Task: estimate the DFT-r2SCAN result for copper selenide (Cu7Se4) (space group Cmm2).
Answer: atomic volume 16 Å³/atom

Task: estimate the r²SCAN+D3(BJ) result for BS (space group Fmm2).
Answer: atomic volume 14 Å³/atom

Q: What does DFT-r2SCAN give for calcium magnesium bismuth nitride (Ca2MgBiN) (space group P4/mmm)?
A: The atomic volume is 21 Å³/atom.

Q: What does DFT-r2SCAN give for Mg3RuPd2In3 intermetallic (space group P-62m)?
A: The atomic volume is 18 Å³/atom.

Task: estimate the DFT-r2SCAN result for LiSbTeO6 (space group P-31c).
Answer: atomic volume 12 Å³/atom

Q: What does DFT (LDA) give for Ge3Si3C2 (space group Pmm2) (at p = 6 GPa)?
A: The atomic volume is 15 Å³/atom.

Task: estimate the DFT-r2SCAN result for Ti2CoIr2AgAl2 (space group P-4m2).
Answer: atomic volume 14 Å³/atom

Task: estimate the DFT-r2SCAN result for Mg8IrSn2 (space group Immm).
Answer: atomic volume 21 Å³/atom